Computed values

CaGa2S4 [Cccm] by r²SCAN => shear modulus G 26.2 GPa, modulus of elasticity 65.6 GPa, Poisson's ratio ν 0.25, density 3.29 g/cm3, bulk modulus of elasticity 41.9 GPa, A_U 0.97
LiSc2NbO6 [R3], +4.5% biaxial strain in the (0001) plane, other dimensions held by MACE-MPA-0 (machine-learned potential) => strain energy 42.49 meV atom⁻¹, mean in-plane stress σ_∥ (positive = tensile) 11.59 GPa
C20H24Cl6Sn2 [P-1] by r2SCAN+rVV10 => EFG V_zz (Sn) -24.0 ×10²¹ V/m², asymmetry parameter of the electric field gradient at Sn 0.18
Ba2UO2N2 [I4/mmm] by r²SCAN => r2SCAN E_g w/o SOC 1.15 eV
LuZr2N [P-3m1] by r²SCAN => calculated E_gap 0.00 eV
TaMnIrNi [Pmmm] by HSE (remark: doubtful: it includes the strain energy of another functional's geometry) => E_f -0.28 eV atom⁻¹
Li2PuSbS4 [P2/m] by r²SCAN => energy above the convex hull 40 meV atom⁻¹, cohesive energy 3.91 eV atom⁻¹, density 5.01 g/cm3, ΔH_f (incl. SOC) -1.302 eV atom⁻¹
BiInTe [Pnma], at 300 K by r2SCAN+rVV10 => κ_lat 2.4 W m-1 K-1, isotopically pure κ_ph 2.4 W m-1 K-1, lattice thermal conductivity at a crystallite size of 100 nm 1.5 W m-1 K-1, phononic thermal diffusivity 2.1 mm²/s, volumetric heat capacity at constant volume 1.17 MJ/(m³ K), mode-heat-capacity-weighted average anharmonic linewidth as a percentage of frequency 1.0